Hf2Nb3Si4 (space group P21/c) by r2SCAN => electric field gradient Vzz at Hf 6.60 ×10²¹ V/m², quadrupole asymmetry parameter for hafnium 0.51, magnitude of the Hf quadrupole coupling constant 538 MHz, highest NQR transition frequency for Hf 112 MHz
RhZnGa4 (space group I4/mcm, No. 140) by r2SCAN => electric field gradient Vzz at Zn -8.93 ×10²¹ V/m², quadrupole asymmetry parameter for zinc 0.00, magnitude of the Zn quadrupole coupling constant 26.3 MHz, highest NQR transition frequency for Zn 7.90 MHz, electric field gradient Vzz at Ga -4.66 ×10²¹ V/m², quadrupole asymmetry parameter for gallium 0.81
Cu2NiAl (space group P4/mmm, No. 123) by r2SCAN => electric field gradient Vzz at Cu -3.21 ×10²¹ V/m², quadrupole asymmetry parameter for copper 0.79, magnitude of the Cu quadrupole coupling constant 17.1 MHz, highest NQR transition frequency for Cu 9.36 MHz, electric field gradient Vzz at Ni -3.02 ×10²¹ V/m², quadrupole asymmetry parameter for nickel 0.00
LuB12H12 (space group C2/c) by r2SCAN => electric field gradient Vzz at Lu -13.6 ×10²¹ V/m², quadrupole asymmetry parameter for lutetium 0.96, magnitude of the Lu quadrupole coupling constant 1150 MHz, highest NQR transition frequency for Lu 222 MHz
Sc2ZrZnC (space group P4/mmm, No. 123) by r2SCAN => electric field gradient Vzz at Sc -10.2 ×10²¹ V/m², quadrupole asymmetry parameter for scandium 0.16, magnitude of the Sc quadrupole coupling constant 54.1 MHz, highest NQR transition frequency for Sc 11.6 MHz, electric field gradient Vzz at Zr -24.2 ×10²¹ V/m², quadrupole asymmetry parameter for zirconium 0.00
Ni2PdF8 (space group C2/m) by r²SCAN+U => electric field gradient Vzz at Ni 3.38 ×10²¹ V/m², quadrupole asymmetry parameter for nickel 0.84, magnitude of the Ni quadrupole coupling constant 13.3 MHz, highest NQR transition frequency for Ni 7.37 MHz
Sc4MgRu5 (space group P4/mmm, No. 123) by r2SCAN => electric field gradient Vzz at Mg -0.03 ×10²¹ V/m²
K4IrO4 (space group C2/m, No. 12) by r2SCAN => electric field gradient Vzz at O -7.37 ×10²¹ V/m², quadrupole asymmetry parameter for oxygen 0.06, magnitude of the O quadrupole coupling constant 4.56 MHz, highest NQR transition frequency for O 1.37 MHz
Ti4CoPd3 (space group P4/mmm, No. 123) by r2SCAN => electric field gradient Vzz at Co 0.99 ×10²¹ V/m², quadrupole asymmetry parameter for cobalt 0.00, magnitude of the Co quadrupole coupling constant 10.1 MHz, highest NQR transition frequency for Co 2.16 MHz
TlAsClF3 (space group P-1, No. 2) by r2SCAN => electric field gradient Vzz at Tl 4.72 ×10²¹ V/m², quadrupole asymmetry parameter for thallium 0.48, electric field gradient Vzz at As -26.0 ×10²¹ V/m², quadrupole asymmetry parameter for arsenic 0.07, magnitude of the As quadrupole coupling constant 195 MHz, highest NQR transition frequency for As 97.7 MHz
ZrGa3 (space group Pm-3m, No. 221) by r2SCAN => electric field gradient Vzz at Zr 0.00 ×10²¹ V/m², electric field gradient Vzz at Ga 7.49 ×10²¹ V/m², quadrupole asymmetry parameter for gallium 0.00, magnitude of the Ga quadrupole coupling constant 31.0 MHz, highest NQR transition frequency for Ga 15.5 MHz
Y2ScGa9 (space group P4/mmm) by r2SCAN => electric field gradient Vzz at Y 1.00 ×10²¹ V/m², quadrupole asymmetry parameter for yttrium 0.00, electric field gradient Vzz at Sc -0.87 ×10²¹ V/m², quadrupole asymmetry parameter for scandium 0.00, magnitude of the Sc quadrupole coupling constant 4.63 MHz, highest NQR transition frequency for Sc 0.992 MHz
Dy3GaO6 (space group Cmc21, No. 36) by r2SCAN => electric field gradient Vzz at Ga -4.68 ×10²¹ V/m², quadrupole asymmetry parameter for gallium 0.27, magnitude of the Ga quadrupole coupling constant 19.4 MHz, highest NQR transition frequency for Ga 9.79 MHz
MgFe2 (space group P63/mmc, No. 194) by r2SCAN => electric field gradient Vzz at Mg 0.02 ×10²¹ V/m²
BaLaI5 (space group P21/m, No. 11) by r²SCAN+rVV10 => electric field gradient Vzz at Ba 3.38 ×10²¹ V/m², quadrupole asymmetry parameter for barium 0.83, magnitude of the Ba quadrupole coupling constant 19.3 MHz, highest NQR transition frequency for Ba 10.7 MHz, electric field gradient Vzz at La 4.37 ×10²¹ V/m², quadrupole asymmetry parameter for lanthanum 0.42
GdTeI (space group Pmmn, No. 59) by r²SCAN+rVV10 => electric field gradient Vzz at I -13.5 ×10²¹ V/m², quadrupole asymmetry parameter for iodine 0.22, magnitude of the I quadrupole coupling constant 224 MHz, highest NQR transition frequency for I 66.5 MHz
Ag2FeSnS4 (space group I-42m, No. 121) by r2SCAN => electric field gradient Vzz at S 11.4 ×10²¹ V/m², quadrupole asymmetry parameter for sulfur 0.29, magnitude of the S quadrupole coupling constant 19.1 MHz, highest NQR transition frequency for S 9.69 MHz
Y4InSi3 (space group Pmm2) by r2SCAN => electric field gradient Vzz at In -8.86 ×10²¹ V/m², quadrupole asymmetry parameter for indium 0.87, magnitude of the In quadrupole coupling constant 165 MHz, highest NQR transition frequency for In 25.8 MHz
Cd3ZnO4 (space group Pmn21) by r2SCAN => electric field gradient Vzz at Zn 0.61 ×10²¹ V/m², quadrupole asymmetry parameter for zinc 0.12, magnitude of the Zn quadrupole coupling constant 1.80 MHz, highest NQR transition frequency for Zn 0.537 MHz
MoPdP2 (space group P63/mmc) by r2SCAN => electric field gradient Vzz at Mo 0.31 ×10²¹ V/m², quadrupole asymmetry parameter for molybdenum 0.00, magnitude of the Mo quadrupole coupling constant 0.166 MHz, highest NQR transition frequency for Mo 0.050 MHz, electric field gradient Vzz at P 2.22 ×10²¹ V/m², quadrupole asymmetry parameter for phosphorus 0.00
Zr4InC2S (space group P-6m2, No. 187) by r2SCAN => electric field gradient Vzz at In -26.8 ×10²¹ V/m², quadrupole asymmetry parameter for indium 0.00, magnitude of the In quadrupole coupling constant 501 MHz, highest NQR transition frequency for In 83.4 MHz, electric field gradient Vzz at C 0.28 ×10²¹ V/m², quadrupole asymmetry parameter for carbon 0.00
CaCu3Rh4O12 (space group Im-3, No. 204) by r2SCAN => electric field gradient Vzz at Ca 0.00 ×10²¹ V/m², electric field gradient Vzz at Cu -9.11 ×10²¹ V/m², quadrupole asymmetry parameter for copper 0.29, magnitude of the Cu quadrupole coupling constant 48.4 MHz, highest NQR transition frequency for Cu 24.6 MHz, electric field gradient Vzz at Rh -2.50 ×10²¹ V/m²
CsGaTiO4 (space group Cm) by r2SCAN => electric field gradient Vzz at Ga -3.39 ×10²¹ V/m², quadrupole asymmetry parameter for gallium 0.47, magnitude of the Ga quadrupole coupling constant 14.0 MHz, highest NQR transition frequency for Ga 7.26 MHz, electric field gradient Vzz at Ti 2.34 ×10²¹ V/m², quadrupole asymmetry parameter for titanium 0.32
BaIrGe2 (space group Cmcm, No. 63) by r2SCAN => electric field gradient Vzz at Ba 2.50 ×10²¹ V/m², quadrupole asymmetry parameter for barium 0.93, magnitude of the Ba quadrupole coupling constant 14.3 MHz, highest NQR transition frequency for Ba 8.11 MHz